With r²SCAN with HSE06 band edges, we obtain for S at the P position in BaP₈ in P1̄, no. 2 (site 2i at 0.1 0.38 0.67) an unpaired electron count at charge +1 of 0.00, an unpaired electron count at charge 0 of 1 and an unpaired electron count at charge -1 of 0.00.
With r²SCAN with HSE06 band edges, we obtain for antisite Cu on the Y sublattice in YCuTeS in P2₁/c, no. 14 (remark: further charges may be stable) an unpaired electron count at charge -1 of 1 and an unpaired electron count at charge -2 of 0.00.